the D019 Mg₃Sn (101̄0) surface (top layer 2 Mg, then MgSn) was studied in r2SCAN, where its tensile surface stress τ averaged over in-plane directions equals 1.0 N/m.

orthorhombic Ac₃CoO₆ in Cmc2₁, #36 was studied in r2SCAN+U, where its 2p orbital population per O atom (occupied states) equals 4.8 and its centre of gravity of the occupied O 2p states with respect to the top of the valence band equals -1.86 eV.

Within HSE06, CrNbTe5 in P21/m is found to have a calculated band-gap energy of 0.00 eV.

rhombohedral Li₂SrPbCl₆ in R3, #146 was studied in r2SCAN+rVV10, where its energy offset between the first and second valence bands equals 0.52 eV.